First-principles data

With r2SCAN meta-GGA, we obtain for Ti3IrN in Pm-3m a net moment of 0.00 μB/atom.

Calculations on CsMg4Sn2 in R-3m with r2SCAN meta-GGA yield a net moment of 0.00 μB/atom.

Calculations on Sm2SiO4Te in P4/nbm with DFT (PBE) (remark: 4f moments left out) yield a net moment of 0.00 μB/atom.

Calculations on tetradymite-type Sb2Te2Se in R-3m with r2SCAN+D4 yield a net moment of 0.00 μB/atom.